Computed values

| Formula | Space group | Functional | Result |
|---|---|---|---|
| ScCrTe2 | P-3m1 | DFT (r2SCAN) | unit cell volume 100.6 Å³; number of formula units Z 1 |
| RuIrCuAg | P4mm | SevenNet-l3i5 (machine-learned potential) | unit cell volume 59.20 Å³; number of atoms in the cell 4; volume per atom 14.80 Å³ |
| RhAuIn<sub>4</sub> | P4/mmm | r2SCAN-L | unit cell volume (Z = 1) 136.8 Å³ |
| SrYZn<sub>2</sub>Ga<sub>2</sub> | P-3m1 | DFT (r2SCAN) | unit cell volume (6 atoms) 134.3 Å³; volume per atom 22.39 Å³ |
| Y<sub>3</sub>Al | Pm-3m | DFT (r2SCAN) | unit cell volume (Z = 1) 110.2 Å³ |
| UCe2Rb3Te6 | C2/m | r2SCAN+rVV10 | unit cell volume 949.2 Å³; number of atoms in the cell 24 |
| NaCaP | Pnma | DFT (r2SCAN) | unit cell volume (12 atoms) 272.4 Å³; volume per atom 22.70 Å³ |
| Ba<sub>3</sub>CaAlO<sub>4</sub>(AsO<sub>4</sub>) | Pc | DFT (r2SCAN) | unit cell volume 444.1 Å³; number of atoms in the cell 28 |
| LaPtP | I4<sub>1</sub>md | optB88-vdW | unit cell volume 257.5 Å³; number of formula units Z 4 |
| YGe<sub>2</sub> | I4/mmm | DFT (r2SCAN) | unit cell volume (6 atoms) 126.0 Å³ |
| LiFeP | P4/nmm | DFT (r2SCAN) | unit cell volume (6 atoms) 84.06 Å³; volume per atom 14.01 Å³ |
| RbCuVTe<sub>3</sub> | P2<sub>1</sub>/m | r2SCAN+rVV10 | unit cell volume (Z = 2) 348.1 Å³; volume per atom 29.01 Å³ |
| TaCuCo4 | F-43m | DFT (r2SCAN) | unit cell volume (24 atoms) 289.5 Å³; volume per atom 12.06 Å³ |
| TiIn<sub>3</sub> | I4/mmm | revTPSS | unit cell volume (Z = 2) 163.4 Å³; volume per atom 20.43 Å³ |
| BaPbTi<sub>2</sub>O<sub>6</sub> | R3m | PET-OMat-S+D3(BJ) (machine-learned potential) | unit cell volume (hexagonal axes) 385.4 Å³; number of atoms in the cell 30 |
| BaCuSn2 | Cmcm | vdW-DF-C09 | unit cell volume 429.6 Å³; number of formula units Z 4 |
| HfNbVMoO<sub>6</sub> | R3 | DFT (r2SCAN) | unit cell volume (hexagonal axes, Z = 3) 348.8 Å³ |
| Ta2ScRbO7 | I-4m2 | DFT (r2SCAN) | unit cell volume (22 atoms) 287.5 Å³ |
| 2H-Si<sub>0.5</sub>Ge<sub>0.5</sub> | - | DFT (r2SCAN) | unit cell volume (4 atoms) 85.20 Å³; volume per atom 21.30 Å³ |
| Rb<sub>2</sub>GeBr<sub>2</sub>Cl<sub>2</sub> | I4/mmm | r2SCAN+rVV10 | unit cell volume (14 atoms) 479.2 Å³ |
| In2Al2GaN4As | Imm2 | DFT-LDA | unit cell volume 279.0 Å³; number of atoms in the cell 20 |
| Li<sub>6</sub>AsP | Amm2 | DFT (r2SCAN) | unit cell volume 242.7 Å³; number of formula units Z 2 |
| YMgNi<sub>17</sub> | R3m | DFT (r2SCAN) | unit cell volume (hexagonal axes, 57 atoms) 684.6 Å³; volume per atom 12.01 Å³ |
| Li<sub>2</sub>ZnSiTe<sub>4</sub> | P1 | DFT (PBEsol) | unit cell volume 448.1 Å³; number of atoms in the cell 16 |
| MnFeN<sub>2</sub> | P-3m1 | DFT (r2SCAN) | unit cell volume (4 atoms) 35.20 Å³ |
| SrMg<sub>2</sub>Au<sub>2</sub>Pb<sub>2</sub> | R-3m | hybrid DFT (HSE06) | unit cell volume (hexagonal axes) 522.6 Å³; number of atoms in the cell 21 |
| BaSnS<sub>2</sub> | P2<sub>1</sub>/c | DFT (r2SCAN) | unit cell volume (16 atoms) 474.6 Å³ |
| CdHg<sub>3</sub>Te<sub>4</sub> | P-4m2 | PET-OMat-S (machine-learned potential) | unit cell volume 295.1 Å³; number of formula units Z 1; volume per atom 36.89 Å³ |
| KSbF<sub>6</sub> | R-3m | r2SCAN0 | unit cell volume (hexagonal axes) 365.5 Å³; number of formula units Z 3; volume per atom 15.23 Å³ |
| CaLa<sub>2</sub>HfO<sub>6</sub> | R-3 | MACE-MPA-0 (machine-learned potential) | unit cell volume (hexagonal axes, Z = 3) 453.1 Å³; volume per atom 15.10 Å³ |
| B19 TiNi | - | optB88-vdW | unit cell volume (4 atoms) 53.96 Å³ |
| wurtzite InP | P6<sub>3</sub>mc | PET-OMAD-S (machine-learned potential) | unit cell volume (Z = 2) 101.7 Å³ |